{"compound": "SiC", "space_group": "Cm, No. 8", "method": "AM05", "unit cell volume [Å³]": 126.1, "number of formula units Z": 6, "volume per atom [Å³]": 10.51}
{"compound": "zirconium titanium nitride ZrTiN2", "space_group": "R-3m, No. 166", "method": "PBE", "unit cell volume (hexagonal axes) [Å³]": 260.8, "number of formula units Z": 6}
{"compound": "thallium strontium lead iodide Tl2SrPbI6", "space_group": "C2/m, No. 12", "method": "PET-MAD-S 1.6 (machine-learned potential)", "unit cell volume [Å³]": 859.5, "number of formula units Z": 2}
{"compound": "K4CdAsP", "space_group": "R3m", "method": "PBEsol", "unit cell volume (hexagonal axes) [Å³]": 761.1, "number of atoms in the cell": 21, "volume per atom [Å³]": 36.24}
{"compound": "wolframite-type TaGaO4", "space_group": "P2/c, No. 13", "method": "PBEsol", "unit cell volume (12 atoms) [Å³]": 127.7}
{"compound": "intermetallic ScCo2Al", "space_group": "Fm-3m, No. 225", "method": "r2SCAN", "unit cell volume [Å³]": 210.2, "number of formula units Z": 4, "volume per atom [Å³]": 13.14}
{"compound": "ordered Rb1.25K0.75S", "space_group": "Pm, No. 6", "method": "optB88-vdW", "unit cell volume (12 atoms) [Å³]": 401.0}
{"compound": "magnesium cobalt manganese fluoride MgCoMnF6", "space_group": "P4_2nm, No. 102", "method": "r2SCAN+U", "unit cell volume [Å³]": 214.2, "number of formula units Z": 2}
{"compound": "intermetallic LaRu2Zn3", "space_group": "P6/mmm, No. 191", "method": "PBEsol", "unit cell volume [Å³]": 99.97, "number of formula units Z": 1, "volume per atom [Å³]": 16.66}
{"compound": "Rb3P6N11", "space_group": "P4_132, No. 213", "method": "PBEsol", "unit cell volume [Å³]": 1167, "number of atoms in the cell": 80}
{"compound": "SnZnSe2", "space_group": "P3m1", "method": "r2SCAN+rVV10", "unit cell volume (8 atoms) [Å³]": 220.1}
{"compound": "Bi3O2Se3", "space_group": "I4/mmm, No. 139", "method": "r2SCAN+rVV10", "unit cell volume (Z = 4) [Å³]": 721.9}
{"compound": "Ga3CuP2Te2", "space_group": "P-4m2, No. 115", "method": "MS2", "unit cell volume (Z = 1) [Å³]": 185.1, "volume per atom [Å³]": 23.13}
{"compound": "Zn2Mg4STe5", "space_group": "P3m1, No. 156", "method": "HSE03+SOC", "unit cell volume [Å³]": 288.6, "number of atoms in the cell": 12}
{"compound": "Hf2ZrTiN4", "space_group": "C2/m", "method": "PBEsol", "unit cell volume [Å³]": 176.3, "number of formula units Z": 2}
{"compound": "intermetallic LaRhSn3", "space_group": "I4mm, No. 107", "method": "r2SCAN", "unit cell volume (10 atoms) [Å³]": 250.9}
{"compound": "intermetallic V2GaSn", "space_group": "P4/mmm, No. 123", "method": "r2SCAN", "unit cell volume [Å³]": 66.72, "number of atoms in the cell": 4, "volume per atom [Å³]": 16.68}
{"compound": "Hf2Ge2PI", "space_group": "P4mm, No. 99", "method": "PBEsol", "unit cell volume (6 atoms) [Å³]": 116.7}
{"compound": "Hf3Si3N8", "space_group": "R3", "method": "PBEsol", "unit cell volume (hexagonal axes) [Å³]": 481.6, "number of atoms in the cell": 42}
{"compound": "bismuth iron oxide Bi2Fe4O9", "space_group": "Pbam, No. 55", "method": "HSE06", "unit cell volume (Z = 2) [Å³]": 410.4, "volume per atom [Å³]": 13.68}
{"compound": "ordered Cd0.5Hg0.5Br2", "space_group": "P-4m2, No. 115", "method": "PBE+D3(BJ)", "unit cell volume [Å³]": 198.6, "number of atoms in the cell": 6}
{"compound": "orthorhombic Cr3C2", "method": "r2SCAN", "unit cell volume (20 atoms) [Å³]": 178.2, "volume per atom [Å³]": 8.910}
{"compound": "Tl3PO4", "space_group": "P-3, No. 147", "method": "r2SCAN+rVV10", "unit cell volume (16 atoms) [Å³]": 301.0}
{"compound": "rhodium boride Rh2B3", "space_group": "P6_3/mmc, No. 194", "method": "SCAN", "unit cell volume (10 atoms) [Å³]": 96.68}
{"compound": "ordered Ge0.5Sn0.5V2C2", "space_group": "P3m1, No. 156", "method": "MACE-MPA-0 (machine-learned potential)", "unit cell volume (10 atoms) [Å³]": 133.9}
{"compound": "alpha-GaPO4", "method": "SevenNet-0 (machine-learned potential)", "unit cell volume (Z = 3) [Å³]": 246.0}
{"compound": "InSi2TaO8", "space_group": "I-4m2, No. 119", "method": "PBEsol", "unit cell volume [Å³]": 255.1, "number of atoms in the cell": 24}
{"compound": "Ca2SiTeSe3", "space_group": "Amm2, No. 38", "method": "PBEsol", "unit cell volume (Z = 2) [Å³]": 385.7, "volume per atom [Å³]": 27.55}
{"compound": "BaVCl3", "space_group": "P21/m", "method": "r2SCAN+U+rVV10", "unit cell volume [Å³]": 251.9, "number of formula units Z": 2}
{"compound": "Fr2TaOCl5", "space_group": "I4mm", "method": "PBEsol", "unit cell volume [Å³]": 549.3, "number of formula units Z": 2, "volume per atom [Å³]": 30.51}
{"compound": "hafnium niobium fluoride HfNbF6", "space_group": "Fm-3m, No. 225", "method": "SevenNet-l3i5 (machine-learned potential)", "unit cell volume (32 atoms) [Å³]": 606.4}
{"compound": "GaAlAg2S2Te2", "space_group": "C2, No. 5", "method": "r2SCAN", "unit cell volume [Å³]": 410.1, "number of formula units Z": 2, "volume per atom [Å³]": 25.63}